## β-molybdenum disilicide (P6_222, no. 180)
SevenNet-0 (machine-learned potential) results
unit-cell volume: 122.0 Å³
number of formula units Z: 3
volume per atom: 13.56 Å³

## tetragonal silicon disulfide (I-42d, no. 122)
PBEsol results
unit-cell volume: 260.5 Å³
number of atoms in the cell: 12

## magnesium molybdate (P-1, no. 2)
r2SCAN+U results
unit-cell volume (36 atoms): 518.0 Å³
volume per atom: 14.39 Å³

## Ga3FeV12 (Pmmm, no. 47)
r²SCAN results
unit-cell volume (Z = 1): 211.0 Å³

## D022 VAl3 (I4/mmm)
HSE06 results
unit-cell volume: 115.0 Å³
number of atoms in the cell: 8

## CuMn3 (Pm-3m, no. 221)
PBEsol results
unit-cell volume: 42.25 Å³
number of atoms in the cell: 4
volume per atom: 10.56 Å³

## Cu2Pt3Mo (P4/mmm, no. 123)
EAM (force field) results
unit-cell volume (6 atoms): 82.88 Å³
volume per atom: 13.81 Å³

## VCuAgO4 (Pnma, no. 62)
r²SCAN results
unit-cell volume (Z = 4): 333.8 Å³
volume per atom: 11.92 Å³

## ZrSi (Cmmm)
LDA results
unit-cell volume: 68.18 Å³
number of atoms in the cell: 4

## Ga9Rh2Sc3 (Immm, no. 71)
r²SCAN results
unit-cell volume (28 atoms): 458.1 Å³

## Zr2MgO5 (Cmcm, no. 63)
PBE results
unit-cell volume (32 atoms): 439.9 Å³

## tungsten phosphide (P-6m2, no. 187)
PET-OMat-S (machine-learned potential) results
unit-cell volume (2 atoms): 29.21 Å³
volume per atom: 14.61 Å³